Computed values

We ran r²SCAN+rVV10 on TiGa2 in I41/amd and found that its total spin moment per formula unit is 0.00 μB.
When Fe2AsI in P-6m2 is calculated with DFT-PBEsol (remark: another spin order may be lower), the total spin moment per formula unit is 3.84 μB.
We ran DFT-HSE06 on SrAgSF in P4/nmm and found that its total spin moment per formula unit is 0.00 μB.
We ran DFT-PBE on TiCr6Sn6 in Cmmm and found that its total spin moment per formula unit is 0.00 μB.
We ran r²SCAN+rVV10 on MgZn3S4 in P-43m and found that its total spin moment per formula unit is 0.00 μB.
We ran r²SCAN+U on Fe2MoO4 (molybdenum ferrite) in Imma and found that its total spin moment per formula unit is 0.00 μB.
We ran r²SCAN+U on tetragonal lead titanium oxide and found that its total spin moment per formula unit is 0.00 μB.
We ran r²SCAN+rVV10 on Na2LiBP2 in P21/c and found that its total spin moment per formula unit is 0.00 μB.
When Li6SbFe5O12 in C2 is calculated with DFT-r2SCAN (remark: another spin order may be lower), the total spin moment per formula unit is 4.6 μB.
We ran DFT-r2SCAN on Tb3Co2Ge3 in Cmcm (remark: 4f moments left out) and found that its total spin moment per formula unit is 0.00 μB.
When Ni3PbTeO8 in Fdd2 is calculated with DFT-r2SCAN, the total spin moment per formula unit is 0.00 μB.
When H4MnAs3NS6 in R3 is calculated with BLYP (remark: other calculations of this phase find no net moment), the total spin moment per formula unit is 5.00 μB.
When Na2BaPdV2O8 in P-1 is calculated with r²SCAN+rVV10, the total spin moment per formula unit is 0.00 μB.
When W3BC in Cmcm is calculated with DFT-r2SCAN, the total spin moment per formula unit is 0.00 μB.
We ran r²SCAN+U on Ni4Mn5O14 in P-1 and found that its total spin moment per formula unit is 7.00 μB.
We ran DFT-r2SCAN on FeNiGe2O6 in C2/c (remark: another spin order may be lower) and found that its total spin moment per formula unit is 2.01 μB.
When LiVCl3 in C2/m is calculated with r²SCAN+U+rVV10, the total spin moment per formula unit is 0.00 μB.
We ran DFT-PBEsol on BaPt2Zn2 in I4/mmm and found that its total spin moment per formula unit is 0.00 μB.
When Hf2OsSi2 in P4/mbm is calculated with DFT-r2SCAN, the total spin moment per formula unit is 0.00 μB.
When CaRh3B2 in P6/mmm is calculated with DFT-r2SCAN, the total spin moment per formula unit is 0.00 μB.
We ran DFT-r2SCAN on Na2RuNbO6 in C2/m and found that its total spin moment per formula unit is 0.00 μB.
When Mn2Hf2CSi2 in I4/mmm is calculated with DFT-PBEsol (remark: another spin order may be lower), the total spin moment per formula unit is 1.72 μB.
When Sr3As11P3 in P1 is calculated with r²SCAN+rVV10, the total spin moment per formula unit is 0.00 μB.
We ran DFT-r2SCAN on PtGaGe in P3m1 and found that its total spin moment per formula unit is 0.00 μB.